When MoN (space group Pm-3m) is calculated with MACE-MPA-0 (machine-learned potential), the unit cell volume is 71.88 Å³, the number of formula units Z is 3 and the volume per atom is 11.98 Å³.
When Ge1 O8 P2 Zn1 (space group C2/m) is calculated with r²SCAN, the conventional cell volume is 257.3 Å³ and the number of atoms in the cell is 24.
When YScAl2N4 (space group P4mm) is calculated with LDA, the cell volume V is 85.47 Å³ and the number of atoms in the cell is 8.
When Ca2PbO4 (space group Pbam) is calculated with SevenNet-0 (machine-learned potential), the cell volume (Z = 2) is 200.3 Å³.
When Li2 Mn2 O11 Si4 (space group P-1) is calculated with r²SCAN+U, the cell volume is 432.4 Å³, the number of formula units Z is 2 and the volume per atom is 11.38 Å³.
When Co1 Ge1 Ru1 Zn1 (space group F-43m) is calculated with PBEsol, the unit-cell volume (16 atoms) is 197.5 Å³.
We ran r²SCAN+SOC on Ti4 W5 (space group P-3m1) and found that its volume of the conventional unit cell (9 atoms) is 144.0 Å³.
We ran r²SCAN on La5Ga2Sn2 (space group Cmce) and found that its unit-cell volume is 1153 Å³ and its number of formula units Z is 4.
When yttrium oxytungstate (Y₂WO₆) (space group P2₁2₁2₁) is calculated with r²SCAN, the unit-cell volume (72 atoms) is 933.8 Å³.
When ordered Sn₀.₈₇₅Si₀.₁₂₅ (space group P3m1) is calculated with PBE, the conventional cell volume is 275.8 Å³ and the number of atoms in the cell is 8.
We ran PBEsol on B6 Mo5 (space group Cmmm) and found that its volume of the unit cell (Z = 2) is 214.0 Å³.
When Co7 Pt1 (space group Fmm2) is calculated with PBEsol, the volume of the conventional unit cell is 353.0 Å³ and the number of atoms in the cell is 32.
When C1 Nb1 Ti1 (space group Pmmn) is calculated with r²SCAN, the volume of the conventional unit cell (Z = 2) is 81.42 Å³.
We ran HSE06+D3 on HfSeS4 (space group P2/m) and found that its unit cell volume is 133.4 Å³ and its number of atoms in the cell is 6.
When B2 C1 Fe2 Y2 (space group C2/m) is calculated with r²SCAN, the conventional cell volume (14 atoms) is 186.9 Å³.
When Ga1 Sn1 Ti4 (space group C2/m) is calculated with HSE06, the cell volume V (12 atoms) is 204.7 Å³.
When KNa2VSe4 (space group I-42m) is calculated with HSE06, the cell volume V is 477.6 Å³, the number of atoms in the cell is 16 and the volume per atom is 29.85 Å³.
We ran PET-OMAD-S (machine-learned potential) on Ga1 In2 N4 Sc1 (space group Cm) and found that its cell volume is 183.7 Å³, its number of formula units Z is 2 and its volume per atom is 11.48 Å³.
When C2 Nb1 Ti1 (space group Pmmn) is calculated with r²SCAN, the unit-cell volume is 85.70 Å³, the number of formula units Z is 2 and the volume per atom is 10.71 Å³.
When hexagonal close-packed rhodium is calculated with r²SCAN, the cell volume V is 27.63 Å³, the number of atoms in the cell is 2 and the volume per atom is 13.81 Å³.
When Ba3 O8 Sn2 Sr1 (space group Amm2) is calculated with MACE-MPA-0 (machine-learned potential), the unit cell volume is 465.3 Å³ and the number of formula units Z is 2.
We ran r²SCAN on Be1 Ir1 Sr2 (space group R3m) and found that its unit cell volume (hexagonal axes, 12 atoms) is 349.2 Å³.
We ran PET-MAD-S 1.6 (machine-learned potential) on C2 Ge1 Pb5 (space group R3m) and found that its volume of the conventional unit cell (hexagonal axes) is 620.6 Å³ and its number of atoms in the cell is 24.
We ran PBEsol on Al2 Bi3 Ga1 (space group Imm2) and found that its cell volume is 383.1 Å³ and its number of formula units Z is 2.